Computed values

UNiP2 (space group P4/nmm) by BEEF-vdW (remark: doubtful) -> cell volume V 129.2 Å³, number of formula units Z 2
Cd3Na (space group Pm-3m, No. 221) by PET-MAD-S 1.6 (machine-learned potential) -> unit cell volume 90.88 Å³, number of formula units Z 1
HfTa4C5 (space group I4/mmm) by GGA-PBEsol -> cell volume V 223.6 Å³, number of formula units Z 2, volume per atom 11.18 Å³
NaBiS2 (space group I41/amd) by r2SCAN+rVV10 -> cell volume V 368.0 Å³, number of formula units Z 4